Calculated properties

When LaSb$_{3}$O$_{9}$ (Cmcm) is calculated with r2SCAN meta-GGA, the isochoric heat capacity (50 K) is 35 J/(mol K), the isochoric heat capacity (100 K) is 95 J/(mol K), the isochoric heat capacity (200 K) is 186 J/(mol K), the isochoric heat capacity (298 K) is 239 J/(mol K), the isochoric heat capacity (600 K) is 296 J/(mol K) and the isochoric heat capacity (1000 K) is 313 J/(mol K).
We ran r2SCAN+U on Fe$_{2}$BaO$_{4}$ (Cmc2$_{1}$) and found that its isochoric heat capacity (50 K) is 32.2 J/(mol K), its isochoric heat capacity (100 K) is 70.7 J/(mol K), its isochoric heat capacity (200 K) is 114.8 J/(mol K), its isochoric heat capacity (298 K) is 138.6 J/(mol K), its isochoric heat capacity (600 K) is 163.1 J/(mol K) and its isochoric heat capacity (1000 K) is 170.1 J/(mol K).
We ran r2SCAN meta-GGA on TiMnCoSi (F-43m) and found that its isochoric heat capacity (50 K) is 4.8 J/(mol K), its isochoric heat capacity (100 K) is 31.2 J/(mol K), its isochoric heat capacity (200 K) is 70.4 J/(mol K), its isochoric heat capacity (298 K) is 84.8 J/(mol K), its isochoric heat capacity (600 K) is 95.6 J/(mol K) and its isochoric heat capacity (1000 K) is 98.4 J/(mol K).
We ran r2SCAN meta-GGA on Co$_{2}$Y$_{3}$Ge$_{3}$ (Cmcm) and found that its isochoric heat capacity (50 K) is 55.2 J/(mol K), its isochoric heat capacity (100 K) is 132.0 J/(mol K), its isochoric heat capacity (200 K) is 177.6 J/(mol K), its isochoric heat capacity (298 K) is 189.6 J/(mol K), its isochoric heat capacity (600 K) is 196.8 J/(mol K) and its isochoric heat capacity (1000 K) is 198.4 J/(mol K).
When M'-TaYO$_{4}$ is calculated with r2SCAN meta-GGA, the isochoric heat capacity (50 K) is 15.6 J/(mol K), the isochoric heat capacity (100 K) is 46.8 J/(mol K), the isochoric heat capacity (200 K) is 90.0 J/(mol K), the isochoric heat capacity (298 K) is 112.8 J/(mol K), the isochoric heat capacity (600 K) is 138.0 J/(mol K) and the isochoric heat capacity (1000 K) is 145.2 J/(mol K).
We ran r2SCAN meta-GGA on W3Mo (Fm-3m) and found that its isochoric heat capacity (50 K) is 21.2 J/(mol K), its isochoric heat capacity (100 K) is 60.8 J/(mol K), its isochoric heat capacity (200 K) is 87.2 J/(mol K), its isochoric heat capacity (298 K) is 93.6 J/(mol K), its isochoric heat capacity (600 K) is 98.4 J/(mol K) and its isochoric heat capacity (1000 K) is 99.2 J/(mol K).
When NiMoP$_{8}$ (P-31c) is calculated with r2SCAN meta-GGA, the isochoric heat capacity (50 K) is 17 J/(mol K), the isochoric heat capacity (100 K) is 81 J/(mol K), the isochoric heat capacity (200 K) is 172 J/(mol K), the isochoric heat capacity (298 K) is 209 J/(mol K), the isochoric heat capacity (600 K) is 238 J/(mol K) and the isochoric heat capacity (1000 K) is 245 J/(mol K).
When ZnZrNb2O8 (P2) is calculated with r2SCAN meta-GGA, the isochoric heat capacity (50 K) is 32 J/(mol K), the isochoric heat capacity (100 K) is 92 J/(mol K), the isochoric heat capacity (200 K) is 181 J/(mol K), the isochoric heat capacity (298 K) is 228 J/(mol K), the isochoric heat capacity (600 K) is 277 J/(mol K) and the isochoric heat capacity (1000 K) is 290 J/(mol K).
When Ba2GeO4 (Pnma) is calculated with r2SCAN meta-GGA, the isochoric heat capacity (50 K) is 42.0 J/(mol K), the isochoric heat capacity (100 K) is 81.2 J/(mol K), the isochoric heat capacity (200 K) is 122.5 J/(mol K), the isochoric heat capacity (298 K) is 142.8 J/(mol K), the isochoric heat capacity (600 K) is 164.5 J/(mol K) and the isochoric heat capacity (1000 K) is 170.8 J/(mol K).
We ran r2SCAN+rVV10 on Th(NO3)2(OH)2·2H2O (C2/c) and found that its isochoric heat capacity (50 K) is 53 J/(mol K), its isochoric heat capacity (100 K) is 125 J/(mol K), its isochoric heat capacity (200 K) is 207 J/(mol K), its isochoric heat capacity (298 K) is 264 J/(mol K), its isochoric heat capacity (600 K) is 353 J/(mol K) and its isochoric heat capacity (1000 K) is 401 J/(mol K).
When PdGeS$_{3}$ (C2/m) is calculated with r2SCAN+rVV10, the isochoric heat capacity (50 K) is 27.5 J/(mol K), the isochoric heat capacity (100 K) is 58.5 J/(mol K), the isochoric heat capacity (200 K) is 95.5 J/(mol K), the isochoric heat capacity (298 K) is 109.5 J/(mol K), the isochoric heat capacity (600 K) is 120.5 J/(mol K) and the isochoric heat capacity (1000 K) is 123.0 J/(mol K).
When U$_{2}$Rb$_{2}$O$_{7}$ (P2$_{1}$/c) is calculated with r2SCAN meta-GGA, the isochoric heat capacity (50 K) is 69 J/(mol K), the isochoric heat capacity (100 K) is 130 J/(mol K), the isochoric heat capacity (200 K) is 197 J/(mol K), the isochoric heat capacity (298 K) is 228 J/(mol K), the isochoric heat capacity (600 K) is 260 J/(mol K) and the isochoric heat capacity (1000 K) is 268 J/(mol K).